First-principles data

orthorhombic PuV4O12 (plutonium vanadium oxide) in Pbcn, #60 was studied in r2SCAN, where its V/N equals 17.1 Å³/atom.

Within r2SCAN, tetragonal LiFeP (lithium iron phosphide) in P4/nmm, #129 is found to have a V/N of 14.0 Å³/atom.

monoclinic Ti2Si2O7 in C2/m, #12 was studied in r2SCAN+U and HSE06 (remark: has imaginary modes), where its clamped-ion dielectric permittivity ε(∞) equals 3.45, its index of refraction (n) equals 1.86, its optical birefringence equals 0.055, its optical reflectivity at photon energies below Eg equals 0.090, its electronic polarizability volume equals 13.0 Å³ per formula unit and its max. polar LO freq. equals 1242 1/cm.

rhombohedral SrPbSe2 (strontium lead selenide) in R-3m, #166 was studied in HSE06, where its calculated lowest direct bandgap equals 2.11 eV and its calculated band gap with SOC equals 1.64 eV.

A carbon atom occupying an oxygen lattice site (CO) in monoclinic La2O2(SO4) in C2/c, #15 (Wyckoff position 8f (0.09, 0.37, 0.79), at the chemical potential limit most favorable to the defect) was studied in r2SCAN with HSE06 band edges (remark: further charges may be stable), where its formation energy (charge -2, Fermi level at VBM) equals 12.08 eV.

CB electrons in monoclinic K2HfF6 (potassium hafnium fluoride) in C2/c, #15 was studied in HSE06 with spin–orbit coupling, where its (PF/τ)_max (300 K) equals 6.3 ×10¹⁰ W/(m K² s), its (PF/τ)_max (600 K) equals 10 ×10¹⁰ W/(m K² s) and its (PF/τ)_max (900 K) equals 9.9 ×10¹⁰ W/(m K² s).

orthorhombic Ag2POF5 in Imm2, #44 was studied in r2SCAN, where its formation energy from the elements equals -1.92 eV per atom.

tetragonal Ti4SnSb2 (titanium tin antimonide) in I-42d, #122 was studied in r2SCAN (remark: metallic, and in good metals electrons carry most of the heat), where its bulk-to-shear modulus ratio equals 1.19, its vl equals 4.84 km s⁻¹, its transverse elastic wave velocity vt equals 3.05 km s⁻¹, its mean sound speed equals 3.36 km s⁻¹, its θD equals 370 K and its minimum lattice contribution to the thermal conductivity equals 0.83 W/mK.

trigonal Cs2RbSb2Br9 in P-3m1, #164 was studied in r2SCAN+rVV10 shifted to the HSE06 gap, where its ordinary refractive index at 589 nm equals 2.44 and its real part of the refractive index for E ∥ c at 589 nm equals 2.46.

Ga on Al's site next to Zn on Al's site in alpha-Al2O3 in R-3c was studied in HSE06 (remark: some electrons of Ga_Al–Zn_Al(-3) may be the host's own), where its total magnetic moment in charge state -3 equals 0 μ_B.

A neutral Au vacancy (site 4 of 5) in Sr2Au7Zn in P-4m2 (30-atom cell) was studied in r2SCAN, where its average DOS within approximately ±0.4 eV of the Fermi level equals 0.367 states/eV per atom.

Within r2SCAN, monoclinic AgInW2O8 (silver indium tungsten oxide) in C2/c, #15 (at T = 300 K) is found to have a lattice thermal conductivity along the a axis of 3.2 W/mK, a lattice thermal conductivity along [010] of 2.4 W/mK and a κph ∥ c of 5.7 W/mK.

Within r2SCAN+U, orthorhombic BiMo2F11 (bismuth molybdenum fluoride) in Ibam, #72 is found to have an energy above the convex hull of 14 meV/atom, a theoretical density of 5.02 g/cm3 and a formation energy per atom including spin-orbit coupling of -2.612 eV per atom.

Within r2SCAN, monoclinic ZnAl2Se2S2 in Pm, #6 is found to have a formation energy from the elements of -1.04 eV per atom.

A 2D sheet of orthorhombic PdGeS3 in Cmc2_1, #36 (2L) was studied in LDA, where its surface ionization potential equals 5.68 eV.

triclinic Y-Ru compound Y13Ru2 in P-1, #2 was studied in r2SCAN, where its n(Y 4d) per atom summed over filled states equals 2.0, its EF-referenced center of mass of the occupied Y 4d partial DOS equals -1.32 eV, its n(Ru 4d) per atom summed over filled states equals 7.5 and its EF-referenced center of mass of the occupied Ru 4d partial DOS equals -2.39 eV.